DFT results

We ran DFT-r2SCAN on V [Im-3m] (+0.75% biaxial strain in the (110) plane) and found that its density of states within about 0.2 eV of the Fermi level is 1.664 states/eV per atom, its mean Fermi velocity is 4.114 10⁵ m/s, its Drude plasma energy (mean over directions) is 8.173 eV, its resistivity times mean free path, ρλ (mean over directions) is 3.550 10⁻¹⁶ Ω m², its energy relative to the unstrained cell is 0.736 meV/atom and its mean in-plane stress, positive in tension is 0.920 GPa. In the lab, unstrained V (Im-3m) shows a plasma energy of 4.92 eV (from infrared Drude fit, optical). We ran DFT (LDA) on 1T-lithium titanium disulfide [#164] (under biaxial strain of +1.6% in the (11-20) plane) and found that its density of states within about 0.2 eV of the Fermi level is 0.484 states/eV per atom, its mean Fermi velocity is 3.927 10⁵ m/s, its energy relative to the unstrained cell is 3.726 meV/atom and its mean in-plane stress, positive in tension is 2.548 GPa.